{"formula": "V2Co", "sg": "I4/mcm, no. 140", "xc": "DFT (PBEsol)", "remark": "without LO-TO splitting", "highest Γ-point phonon frequency [1/cm]": 395}
{"formula": "Ge2Ga2S5", "sg": "P-3m1, no. 164", "case": "biaxial ε_∥ = -2.4%, (0001) plane", "xc": "r²SCAN+rVV10", "volume [A^3/atom]": 18.5}
{"formula": "La2Sc2CSb2", "sg": "I4/mmm, no. 139", "xc": "r2SCAN meta-GGA", "magnitude of C_Q(Sb) [MHz]": 38.1, "highest NQR transition frequency for Sb [MHz]": 11.4}
{"formula": "Cd2Zn2Hg2S3Se3", "sg": "P1, no. 1", "case": "56% unlike-species pairs, P1 ordering", "xc": "r2SCAN meta-GGA", "total-energy difference E − E(ordered Cm) [meV atom⁻¹]": -0.458}
{"formula": "Na2Ca(SO4)2", "sg": "C2/c", "case": "electrons", "xc": "HSE06+SOC", "S at carrier concentration 1e+18 cm⁻³ and T = 900 K [μV K⁻¹]": -555, "S at carrier concentration 1e+19 cm⁻³ and T = 900 K [μV K⁻¹]": -358, "S at carrier concentration 1e+20 cm⁻³ and T = 900 K [μV K⁻¹]": -173}
{"formula": "MgCoTeO6", "sg": "P-31c, no. 163", "xc": "r²SCAN+U", "magnitude of the Co spin magnetic moment with spin-orbit coupling [μ_B]": 0.93}
{"formula": "Na2InAsTe4", "sg": "P2/m, no. 10", "xc": "r²SCAN+rVV10 shifted to the HSE06 gap", "refractive index n (λ → ∞)": 3.65, "electronic part of the relative permittivity (ε_el)": 13.4, "real part of the complex refractive index at 589 nm": 4.76, "zero-frequency electronic birefringence Δn(0)": 0.572, "birefringence value (Δn) at λ = 589 nm": 0.985, "E_onset (direct absorption, α = 1/μm) [eV]": 1.49}
{"formula": "Ta2WSnS8", "sg": "P3m1", "case": "on the lattice of Ta2WSnSe8", "xc": "vdW-DF3-opt2", "electronic density of states near the Fermi level (within about 0.4 eV) [states/eV per atom]": 0.398}
{"formula": "Ba2Ag2Ga3", "sg": "C2/m, no. 12", "xc": "r2SCAN meta-GGA", "ω_p [eV]": 3.42, "v_F,rms [×10⁵ m/s]": 4.76, "ρλ [×10⁻¹⁶ Ω m²]": 21.4, "ω_p,min [eV]": 3.11, "ħω_p (max) [eV]": 3.84, "product of bulk resistivity and mean free path (ρ_0λ) along the optimal axis [×10⁻¹⁶ Ω m²]": 17.6}
{"formula": "NdPd2O4", "sg": "I41/a, no. 88", "xc": "r2SCAN meta-GGA", "position of the reflectivity dip [nm]": 730, "R at the reflectance dip [%]": 12}
{"formula": "Rb3AuH4", "sg": "Pmmn", "xc": "r2SCAN meta-GGA", "elastic modulus c44 [GPa]": 12.7, "elastic modulus c55 [GPa]": 2.4, "elastic modulus c66 [GPa]": 13.9}
{"formula": "Ca5Sn2As6", "sg": "Pbam, no. 55", "case": "tin vacancy (V_Sn), defect formation energy minimized over growth conditions", "xc": "r²SCAN+rVV10 with HSE06 band edges", "formation energy (charge -4, Fermi level at VBM) [eV]": 4.36}